Computed values

Cr5Ir6Ga (Immm) / r2SCAN meta-GGA / zz component of the Ga electric-field-gradient tensor in its principal axis system 1.76 ×10²¹ V/m² / EFG asymmetry parameter η at the Ga site 0.39 / Ga quadrupolar coupling constant C_Q (absolute value) 7.29 MHz / maximum gallium nuclear quadrupole resonance (NQR) frequency 3.73 MHz
potassium lanthanum magnesium sulfide (KLaMgS3) (#62) / r²SCAN+rVV10 / average electron effective mass 2.50 m_0
copper manganese indium telluride (CuMnIn2Te4) (#121), at 300 K / r²SCAN+rVV10 / frequency ω at which the normalized cumulative κ_L of 100 nm grains reaches 50% 32 cm^-1 / frequency ω at which the normalized cumulative κ_L of 100 nm grains reaches 90% 81 cm^-1
C6H8N10 (#14) / r²SCAN+rVV10 / c-axis hole effective mass 2.9 m_0 / effective hole mass parallel to b 6.1 m_0 / m_h* (⊥ bc plane) 16 m_0
Ni-Rh-Cu compound Ni6Rh5Cu (#65) / r2SCAN meta-GGA / Drude plasma frequency 5.00 eV / root-mean-square Fermi velocity 3.84 ×10⁵ m/s / ρ·λ 9.76 ×10⁻¹⁶ Ω m² / smallest principal plasma frequency 4.56 eV / ω_p,max 5.28 eV / figure of merit ρλ along the optimal transport axis 9.02 ×10⁻¹⁶ Ω m²
Mg2TeSe (#156), point defect Se_i, in the growth that favours it most / r²SCAN+rVV10 with HSE06 band edges / E_form at the VBM (q = +2) 1.75 eV / E_form at the VBM (q = +1) 1.63 eV / E_form at the VBM (q = 0) 2.15 eV / E_form at the VBM (q = -1) 4.11 eV / E_form at the VBM (q = -2) 5.28 eV
Mn2Co (Cmcm) / r2SCAN meta-GGA / Fermi-level DOS projected onto Mn 3d orbitals (per eV per Mn atom) 0.20 / Fermi-level DOS projected onto Co 3d orbitals (per eV per Co atom) 0.14
MgZn4Se2Te3 (C2/m), at 1.5 GPa / r2SCAN meta-GGA / theoretical band-gap energy 0.00 eV
gold aluminum selenide (AuAlSe2) (#5) / r²SCAN+rVV10 shifted to the HSE06 gap / long-wavelength index of refraction 2.64 / clamped-ion dielectric permittivity ε(∞) 6.96 / index of refraction at 589 nm 2.84 / optical birefringence (λ → ∞) 0.357 / optical birefringence at 589 nm 0.439 / optical absorption edge at 1 μm⁻¹ (direct transitions only) 2.82 eV
Sr-Ni-Al compound SrNi2Al9 (#191) / r2SCAN meta-GGA / D_calc 3.550 g/cm^3 / nearest-neighbor distance averaged over all atoms 2.514 Å / lattice constant a 7.863 Å / unit cell dimension c 3.913 Å / mean distance between the nickel site and the 9 closest atoms 2.458 Å
sodium silver fluoride (NaAgF6) (#166), at 1.5 GPa / r2SCAN meta-GGA / lowest zone-center optical phonon frequency (negative if imaginary) -69.67 cm^-1
Sr2LuPO6 (#225), started as R-3 / DFT (PBEsol) / lowest zone-center optical phonon frequency (negative if imaginary) 51.62 cm^-1 / average ε_∞ 4.157 / long-wavelength index of refraction (isotropic average) 2.039 / optical birefringence (extraordinary minus ordinary) 0.000
ZnSnSbAs (#9), point defect V_As, in the growth that favours it most / r²SCAN+rVV10 with HSE06 band edges / E_form at the VBM (q = 0) 1.47 eV / E_form at the VBM (q = -1) 1.48 eV
film of Pnma BaSi2O5(100) on Pnma InSbS3(001) / r²SCAN+rVV10 with HSE06 band edges / VBO (BaSi2O5 relative to InSbS3) -0.126 eV / CBO (BaSi2O5 relative to InSbS3) 4.40 eV
Co2RhPt (I4/mmm) / r2SCAN meta-GGA / shortest Co–Pt bond length 2.62 Å / shortest Co–Rh bond length 2.62 Å
4H-SiC, S_C-Si_C / HSE06 hybrid DFT / total magnetization for charge state q = +2 0 Bohr magnetons / total magnetization for charge state q = +1 1 Bohr magnetons / total magnetization for charge state q = 0 0 Bohr magnetons